compound, theory, remark, index of refraction at 1550 nm
amorphous Ge28As15Se57, r²SCAN with HSE06's shift, a learned potential made the glass, 2.756